Calculated properties

Calculations on the 193Ir Mössbauer spectrum of Ir₃SrBa₂O₁₂ (No. 8) with r²SCAN yield a ⟨δ⟩ relative to Ir metal of 0.74 mm/s.